DFT results

* monoclinic Al$_2$O$_3$(100) with a Mo(100) overlayer: r2SCAN+rVV10 shortest distance across 2.30 Å, interface dipole 0.83 eV
* Fm-3m Au(100) on Pnma Mg2SiO4(100): r2SCAN+rVV10 shortest distance across 2.54 Å, interface dipole 1.08 eV
* P63/mmc Co(10-10) on P4/nmm BiOBr(001): r2SCAN+rVV10 shortest distance across 2.48 Å, interface dipole 0.345 eV
* Fm-3m YP(100) on I4/mmm Ba2PbO4(001): r2SCAN+rVV10 shortest distance across 2.09 Å, interface dipole 1.17 eV
* Cmce Ga(001) on Fm-3m MgO(100), fit 2: r2SCAN+rVV10 shortest distance across 2.14 Å, interface dipole 1.40 eV
* monoclinic Al$_2$O$_3$(100) with a ZrMo$_2$(110) overlayer: r2SCAN+rVV10 shortest distance across 2.27 Å, interface dipole 1.30 eV
* Mg$_3$Sb$_2$(0001) with a β-W(111) overlayer: r2SCAN+rVV10 shortest distance across 2.77 Å, interface dipole 1.66 eV
* Y$_2$SiO$_5$(10$\bar{1}$) with a Co$_2$MnAl(111) overlayer: r2SCAN+rVV10 shortest distance across 1.91 Å, interface dipole 0.472 eV